Rb2Na3Br5 [C2/m] / PBEsol / unit-cell volume (20 atoms): 637.6 Å³
Cs₂PbSnI₆ [P4/mmm] / PBEsol / unit-cell volume (Z = 1): 495.6 Å³ / volume per atom: 49.56 Å³
tetragonal LaOCl [P4/nmm] / HSE06+D3 / unit-cell volume: 112.7 Å³ / number of atoms in the cell: 6
LaNi₂Ge₂ [I4/mmm] / r2SCAN / unit-cell volume (10 atoms): 173.3 Å³